Computed values

Q: What does HSE06+SOC give for electron carriers in corundum-type Mg4Nb2O9?
A: The Seebeck coefficient at 600 K and a carrier concentration of 1e+18 cm⁻³ is -646 μV K⁻¹, the Seebeck coefficient at 600 K and a carrier concentration of 1e+19 cm⁻³ is -448 μV K⁻¹ and the Seebeck coefficient at 600 K and a carrier concentration of 1e+20 cm⁻³ is -255 μV K⁻¹.

Task: estimate the HSE06+SOC result for hole carriers in Mg6SiO8 [Fm-3m].
Answer: Seebeck coefficient at 600 K and a carrier concentration of 1e+18 cm⁻³ 859 μV K⁻¹, Seebeck coefficient at 600 K and a carrier concentration of 1e+19 cm⁻³ 661 μV K⁻¹, Seebeck coefficient at 600 K and a carrier concentration of 1e+20 cm⁻³ 462 μV K⁻¹ and Seebeck coefficient at 600 K and a carrier concentration of 1e+21 cm⁻³ 263 μV K⁻¹

Task: estimate the HSE06+SOC result for electron carriers in Sr3Se2S [Immm].
Answer: Seebeck coefficient at 600 K and a carrier concentration of 1e+18 cm⁻³ -578 μV K⁻¹, Seebeck coefficient at 600 K and a carrier concentration of 1e+19 cm⁻³ -381 μV K⁻¹, Seebeck coefficient at 600 K and a carrier concentration of 1e+20 cm⁻³ -192 μV K⁻¹ and Seebeck coefficient at 600 K and a carrier concentration of 1e+21 cm⁻³ -58 μV K⁻¹

Task: estimate the HSE06+SOC result for electron carriers in Sc2(SO4)3 [R-3c] (remark: The electrons are so heavy that they may hop rather than move in bands, which the calculation assumes).
Answer: Seebeck coefficient at 600 K and a carrier concentration of 1e+18 cm⁻³ -821 μV K⁻¹, Seebeck coefficient at 600 K and a carrier concentration of 1e+19 cm⁻³ -623 μV K⁻¹, Seebeck coefficient at 600 K and a carrier concentration of 1e+20 cm⁻³ -425 μV K⁻¹ and Seebeck coefficient at 600 K and a carrier concentration of 1e+21 cm⁻³ -232 μV K⁻¹

Task: estimate the HSE06+SOC result for electron carriers in SrAl4O7 [Pmn21].
Answer: Seebeck coefficient at 600 K and a carrier concentration of 1e+18 cm⁻³ -474 μV K⁻¹, Seebeck coefficient at 600 K and a carrier concentration of 1e+19 cm⁻³ -280 μV K⁻¹ and Seebeck coefficient at 600 K and a carrier concentration of 1e+20 cm⁻³ -111 μV K⁻¹

Task: estimate the HSE06+SOC result for hole carriers in AuGeAs [C2].
Answer: Seebeck coefficient at 600 K and a carrier concentration of 1e+18 cm⁻³ 422 μV K⁻¹, Seebeck coefficient at 600 K and a carrier concentration of 1e+19 cm⁻³ 351 μV K⁻¹, Seebeck coefficient at 600 K and a carrier concentration of 1e+20 cm⁻³ 181 μV K⁻¹ and Seebeck coefficient at 600 K and a carrier concentration of 1e+21 cm⁻³ 77 μV K⁻¹

Task: estimate the r²SCAN+SOC result for electron carriers in AgAlTeS [I212121].
Answer: Seebeck coefficient at 600 K and a carrier concentration of 1e+18 cm⁻³ -397 μV K⁻¹, Seebeck coefficient at 600 K and a carrier concentration of 1e+19 cm⁻³ -208 μV K⁻¹ and Seebeck coefficient at 600 K and a carrier concentration of 1e+20 cm⁻³ -71 μV K⁻¹

Q: What does HSE06+SOC give for electron carriers in Cu3TaTeSe2S [Cm]?
A: The Seebeck coefficient at 600 K and a carrier concentration of 1e+18 cm⁻³ is -708 μV K⁻¹, the Seebeck coefficient at 600 K and a carrier concentration of 1e+19 cm⁻³ is -509 μV K⁻¹, the Seebeck coefficient at 600 K and a carrier concentration of 1e+20 cm⁻³ is -312 μV K⁻¹ and the Seebeck coefficient at 600 K and a carrier concentration of 1e+21 cm⁻³ is -120 μV K⁻¹.

Task: estimate the HSE06+SOC result for electron carriers in Ag2SnTeS2 [Imm2].
Answer: Seebeck coefficient at 600 K and a carrier concentration of 1e+18 cm⁻³ -344 μV K⁻¹, Seebeck coefficient at 600 K and a carrier concentration of 1e+19 cm⁻³ -166 μV K⁻¹ and Seebeck coefficient at 600 K and a carrier concentration of 1e+20 cm⁻³ -87 μV K⁻¹

Q: What does r²SCAN+SOC give for electrons in BaTi(PO4)2 [C2/m]?
A: The Seebeck coefficient at 600 K and a carrier concentration of 1e+18 cm⁻³ is -770 μV K⁻¹, the Seebeck coefficient at 600 K and a carrier concentration of 1e+19 cm⁻³ is -571 μV K⁻¹, the Seebeck coefficient at 600 K and a carrier concentration of 1e+20 cm⁻³ is -372 μV K⁻¹ and the Seebeck coefficient at 600 K and a carrier concentration of 1e+21 cm⁻³ is -169 μV K⁻¹.

Q: What does HSE06+SOC give for holes in Na2S2O7 [P-1] (remark: The holes are so heavy that they may hop rather than move in bands, which the calculation assumes)?
A: The Seebeck coefficient at 600 K and a carrier concentration of 1e+18 cm⁻³ is 776 μV K⁻¹, the Seebeck coefficient at 600 K and a carrier concentration of 1e+19 cm⁻³ is 577 μV K⁻¹, the Seebeck coefficient at 600 K and a carrier concentration of 1e+20 cm⁻³ is 379 μV K⁻¹ and the Seebeck coefficient at 600 K and a carrier concentration of 1e+21 cm⁻³ is 179 μV K⁻¹.

Task: estimate the r²SCAN+SOC result for holes in Sr4Bi2O [I4mm] (remark: The undoped crystal's own electrons and holes change the coefficient by 10 μV/K or more up to 10¹⁸ per cm³ at 900 K, and the second set's often at heavier doping and lower temperature too. Those values hang on the gap, and on giving electrons and holes the same relaxation time. r2SCAN usually makes a gap too narrow. HSE06 gives these bands a gap of 0.88 eV).
Answer: Seebeck coefficient at 600 K and a carrier concentration of 1e+18 cm⁻³ 500 μV K⁻¹, Seebeck coefficient at 600 K and a carrier concentration of 1e+19 cm⁻³ 308 μV K⁻¹, Seebeck coefficient at 600 K and a carrier concentration of 1e+20 cm⁻³ 141 μV K⁻¹ and Seebeck coefficient at 600 K and a carrier concentration of 1e+21 cm⁻³ 32 μV K⁻¹